Simulation summary

At the r2SCAN meta-GGA level, Ga2Pd9Mn (P4/mmm) shows an occupation n_3d per Mn atom of 5.4, a centre of gravity of the occupied Mn 3d states with respect to the Fermi energy of -2.92 eV, an occupation n_4d per Pd atom of 9.3, a centre of gravity of the occupied Pd 4d states with respect to the Fermi energy of -2.73 eV, an occupation n_4s per Ga atom of 1.2 and a centre of gravity of the occupied Ga 4s states with respect to the Fermi energy of -6.48 eV. According to r2SCAN meta-GGA, SnPdRhZr (F-43m) has an occupation n_4d per Zr atom of 2.9, a centre of gravity of the occupied Zr 4d states with respect to the Fermi energy of -3.03 eV, an occupation n_4d per Rh atom of 8.4, a centre of gravity of the occupied Rh 4d states with respect to the Fermi energy of -2.68 eV, an occupation n_4d per Pd atom of 9.3 and a centre of gravity of the occupied Pd 4d states with respect to the Fermi energy of -3.76 eV. According to r2SCAN meta-GGA, HfNb2C2 (Immm) has an occupation n_5d per Hf atom of 2.9, a centre of gravity of the occupied Hf 5d states with respect to the Fermi energy of -2.89 eV, an occupation n_4d per Nb atom of 4.0, a centre of gravity of the occupied Nb 4d states with respect to the Fermi energy of -3.12 eV, an occupation n_2p per C atom of 3.2 and a centre of gravity of the occupied C 2p states with respect to the Fermi energy of -4.06 eV. According to r2SCAN meta-GGA, Ti2Ir3Ga2 (R-3m) has an occupation n_3d per Ti atom of 2.8, a centre of gravity of the occupied Ti 3d states with respect to the Fermi energy of -3.04 eV, an occupation n_5d per Ir atom of 8.0, a centre of gravity of the occupied Ir 5d states with respect to the Fermi energy of -3.54 eV, an occupation n_4s per Ga atom of 1.1 and a centre of gravity of the occupied Ga 4s states with respect to the Fermi energy of -7.37 eV. According to r2SCAN meta-GGA, Gd2Ag (I4/mmm) has an occupation n_5d per Gd atom of 2.2, a centre of gravity of the occupied Gd 5d states with respect to the Fermi energy of -1.49 eV, an occupation n_4f per Gd atom of 7.0, a centre of gravity of the occupied Gd 4f states with respect to the Fermi energy of -5.81 eV, an occupation n_4d per Ag atom of 9.7 and a centre of gravity of the occupied Ag 4d states with respect to the Fermi energy of -5.18 eV. At the r2SCAN meta-GGA level, Sn3AlZr2 (Amm2) shows an occupation n_5p per Sn atom of 2.7 and a centre of gravity of the occupied Sn 5p states with respect to the Fermi energy of -3.13 eV. According to r2SCAN+rVV10, C12H16O2 (P-1) has an occupation n_2p per C atom of 2.8, an occupied C 2p band center relative to the valence band maximum of -4.57 eV, an occupation n_1s per H atom of 0.7, an occupied H 1s band center relative to the valence band maximum of -4.93 eV, an occupation n_2p per O atom of 4.6 and an occupied O 2p band center relative to the valence band maximum of -3.51 eV. According to r2SCAN meta-GGA, Ru6V3Nb (P21/m) has an occupation n_4d per Nb atom of 4.1, a centre of gravity of the occupied Nb 4d states with respect to the Fermi energy of -2.89 eV, an occupation n_3d per V atom of 3.8, a centre of gravity of the occupied V 3d states with respect to the Fermi energy of -2.91 eV, an occupation n_4d per Ru atom of 7.3 and a centre of gravity of the occupied Ru 4d states with respect to the Fermi energy of -3.21 eV. At the r2SCAN+U level, PtMnCoO6 (P-31c) shows an occupation n_3d per Co atom of 7.1, a centre of gravity of the occupied Co 3d states with respect to the Fermi energy of -2.83 eV, an occupation n_3d per Mn atom of 4.8, a centre of gravity of the occupied Mn 3d states with respect to the Fermi energy of -4.71 eV, an occupation n_5d per Pt atom of 7.4 and a centre of gravity of the occupied Pt 5d states with respect to the Fermi energy of -4.68 eV. At the r2SCAN meta-GGA level, Ba3Ag4Ge4 (Immm) shows an occupation n_5p per Ba atom of 6.0, a centre of gravity of the occupied Ba 5p states with respect to the Fermi energy of -13.56 eV, an occupation n_4d per Ag atom of 9.8, a centre of gravity of the occupied Ag 4d states with respect to the Fermi energy of -4.91 eV, an occupation n_4s per Ge atom of 1.6 and a centre of gravity of the occupied Ge 4s states with respect to the Fermi energy of -8.19 eV. At the r2SCAN meta-GGA level, Al2Pt2MgSr (P-3m1) shows an occupation n_5d per Pt atom of 9.2, a centre of gravity of the occupied Pt 5d states with respect to the Fermi energy of -3.66 eV, an occupation n_3p per Al atom of 2.5 and a centre of gravity of the occupied Al 3p states with respect to the Fermi energy of -3.16 eV. At the r2SCAN+rVV10 level, TiPtSe4 (P2/m) shows an occupation n_5d per Pt atom of 8.4, an occupied Pt 5d band center relative to the valence band maximum of -4.37 eV, an occupation n_3d per Ti atom of 2.6, an occupied Ti 3d band center relative to the valence band maximum of -3.07 eV, an occupation n_4p per Se atom of 4.4 and an occupied Se 4p band center relative to the valence band maximum of -3.27 eV. At the r2SCAN+U level, mariinskite (Cr2BeO4) shows an occupation n_3d per Cr atom of 4.1, an occupied Cr 3d band center relative to the valence band maximum of -2.03 eV, an occupation n_2p per O atom of 5.0 and an occupied O 2p band center relative to the valence band maximum of -3.63 eV. At the r2SCAN meta-GGA level, Pt5RhNi2 (Pbam) shows an occupation n_3d per Ni atom of 8.7, a centre of gravity of the occupied Ni 3d states with respect to the Fermi energy of -2.13 eV, an occupation n_4d per Rh atom of 8.2, a centre of gravity of the occupied Rh 4d states with respect to the Fermi energy of -2.82 eV, an occupation n_5d per Pt atom of 8.9 and a centre of gravity of the occupied Pt 5d states with respect to the Fermi energy of -3.71 eV. At the r2SCAN+rVV10 level, Y2LaTl3S6 (C2/m) shows an occupation n_6s per Tl atom of 1.9, an occupied Tl 6s band center relative to the valence band maximum of -4.47 eV, an occupation n_6p per Tl atom of 0.9, an occupation n_5d per La atom of 1.7, an occupation n_4f per La atom of 0.2 and an occupied La 4f band center relative to the valence band maximum of -1.80 eV. At the r2SCAN meta-GGA level, Pd4NiCa2As3 (P-4m2) shows an occupation n_3d per Ni atom of 8.9, a centre of gravity of the occupied Ni 3d states with respect to the Fermi energy of -1.63 eV, an occupation n_4d per Pd atom of 9.3, a centre of gravity of the occupied Pd 4d states with respect to the Fermi energy of -3.58 eV, an occupation n_4s per As atom of 1.7 and a centre of gravity of the occupied As 4s states with respect to the Fermi energy of -11.73 eV. At the r2SCAN+rVV10 level, half-Heusler BiPdYb shows an occupation n_5d per Yb atom of 1.9, an occupation n_4f per Yb atom of 13.5, a centre of gravity of the occupied Yb 4f states with respect to the Fermi energy of -0.89 eV, an occupation n_4d per Pd atom of 9.4, a centre of gravity of the occupied Pd 4d states with respect to the Fermi energy of -2.92 eV and an occupation n_6s per Bi atom of 1.5. According to r2SCAN meta-GGA, AuBaGe3 (I4mm) has an occupation n_4p per Ge atom of 2.9 and a centre of gravity of the occupied Ge 4p states with respect to the Fermi energy of -3.33 eV. At the r2SCAN+rVV10 level, Ga2Rb2P2S9 (Pmn21) shows an occupation n_3p per S atom of 4.6 and an occupied S 3p band center relative to the valence band maximum of -2.18 eV. According to r2SCAN+rVV10, AgPdBaSb2 (P4/nmm) has an occupation n_5s per Sb atom of 1.7, a centre of gravity of the occupied Sb 5s states with respect to the Fermi energy of -9.51 eV, an occupation n_5p per Sb atom of 3.9 and a centre of gravity of the occupied Sb 5p states with respect to the Fermi energy of -2.99 eV. According to r2SCAN meta-GGA, NiGdBC (P4/nmm) has an occupation n_5d per Gd atom of 1.9, an occupation n_4f per Gd atom of 7.0, a centre of gravity of the occupied Gd 4f states with respect to the Fermi energy of -4.30 eV, an occupation n_3d per Ni atom of 8.8, a centre of gravity of the occupied Ni 3d states with respect to the Fermi energy of -2.27 eV and an occupation n_2p per B atom of 2.6. According to r2SCAN meta-GGA, Fe2CaSi2 (I4/mmm) has an occupation n_3d per Fe atom of 6.8, a centre of gravity of the occupied Fe 3d states with respect to the Fermi energy of -2.62 eV, an occupation n_3p per Si atom of 3.4 and a centre of gravity of the occupied Si 3p states with respect to the Fermi energy of -3.19 eV. According to r2SCAN+rVV10, Ba2CuZrSe5 (Cmc21) has an occupation n_5p per Ba atom of 6.0, a centre of gravity of the occupied Ba 5p states with respect to the Fermi energy of -12.42 eV, an occupation n_3d per Cu atom of 9.6, a centre of gravity of the occupied Cu 3d states with respect to the Fermi energy of -2.30 eV, an occupation n_4d per Zr atom of 2.6 and an occupation n_4p per Se atom of 5.0. At the r2SCAN meta-GGA level, CrNb3B7 (Cmcm) shows an occupation n_4d per Nb atom of 4.1, a centre of gravity of the occupied Nb 4d states with respect to the Fermi energy of -4.07 eV, an occupation n_3d per Cr atom of 5.2, a centre of gravity of the occupied Cr 3d states with respect to the Fermi energy of -3.04 eV, an occupation n_2p per B atom of 2.5 and a centre of gravity of the occupied B 2p states with respect to the Fermi energy of -5.84 eV. At the r2SCAN+rVV10 level, CuP2Se6 (C2/c) shows an occupation n_3d per Cu atom of 9.7, a centre of gravity of the occupied Cu 3d states with respect to the Fermi energy of -2.14 eV, an occupation n_3p per P atom of 3.0, an occupation n_4p per Se atom of 4.3 and a centre of gravity of the occupied Se 4p states with respect to the Fermi energy of -2.87 eV. At the r2SCAN meta-GGA level, PdLi2P2O7 (Imma) shows an occupation n_4d per Pd atom of 8.6, an occupied Pd 4d band center relative to the valence band maximum of -2.28 eV, an occupation n_3p per P atom of 1.1, an occupied P 3p band center relative to the valence band maximum of -7.13 eV, an occupation n_2p per O atom of 5.0 and an occupied O 2p band center relative to the valence band maximum of -4.78 eV. At the r2SCAN meta-GGA level, Sn5Ni2Mg4 (P2/m) shows an occupation n_3d per Ni atom of 9.1, a centre of gravity of the occupied Ni 3d states with respect to the Fermi energy of -1.70 eV, an occupation n_5s per Sn atom of 1.7, a centre of gravity of the occupied Sn 5s states with respect to the Fermi energy of -7.23 eV, an occupation n_5p per Sn atom of 3.0 and a centre of gravity of the occupied Sn 5p states with respect to the Fermi energy of -3.18 eV. At the r2SCAN meta-GGA level, Sn4Ni (Ccce) shows an occupation n_3d per Ni atom of 8.9, a centre of gravity of the occupied Ni 3d states with respect to the Fermi energy of -2.20 eV, an occupation n_5s per Sn atom of 1.6, a centre of gravity of the occupied Sn 5s states with respect to the Fermi energy of -7.03 eV, an occupation n_5p per Sn atom of 2.5 and a centre of gravity of the occupied Sn 5p states with respect to the Fermi energy of -3.57 eV. According to r2SCAN meta-GGA, AgCu3 (Imma) has an occupation n_3d per Cu atom of 9.8, a centre of gravity of the occupied Cu 3d states with respect to the Fermi energy of -2.81 eV, an occupation n_4d per Ag atom of 9.8 and a centre of gravity of the occupied Ag 4d states with respect to the Fermi energy of -5.30 eV. At the r2SCAN+U level, GaCuTlF6 (C2) shows an occupation n_4s per Ga atom of 0.4, an occupied Ga 4s band center relative to the valence band maximum of -6.34 eV, an occupation n_4p per Ga atom of 0.6, an occupied Ga 4p band center relative to the valence band maximum of -4.30 eV, an occupation n_2p per F atom of 5.6 and an occupied F 2p band center relative to the valence band maximum of -3.18 eV. According to r2SCAN+U, CsFePdF6 (P312) has an occupation n_5p per Cs atom of 6.0, an occupied Cs 5p band center relative to the valence band maximum of -5.78 eV, an occupation n_3d per Fe atom of 5.5, an occupied Fe 3d band center relative to the valence band maximum of -6.21 eV, an occupation n_4d per Pd atom of 8.3 and an occupied Pd 4d band center relative to the valence band maximum of -1.42 eV. At the r2SCAN+U level, VOF (Ama2) shows an occupation n_3d per V atom of 3.1, an occupied V 3d band center relative to the valence band maximum of -2.59 eV, an occupation n_2p per O atom of 5.0, an occupied O 2p band center relative to the valence band maximum of -4.37 eV, an occupation n_2p per F atom of 5.6 and an occupied F 2p band center relative to the valence band maximum of -6.64 eV.